AlB3N3P (space group P3m1, trigonal)
functional: GFN1-xTB (tight binding)
unit cell volume: 69.07 Å³
number of atoms in the cell: 8
volume per atom: 8.634 Å³

HgZnTe2 (space group P-4m2, tetragonal)
functional: GGA-PBEsol
unit cell volume (4 atoms): 124.4 Å³
volume per atom: 31.10 Å³

CaHgSn2N2 (space group P-3m1, trigonal)
functional: r2SCAN+rVV10
unit cell volume (Z = 1): 118.1 Å³

TiGe (space group Pnma, orthorhombic)
functional: GGA-PBEsol
unit cell volume: 124.9 Å³
number of formula units Z: 4
volume per atom: 15.61 Å³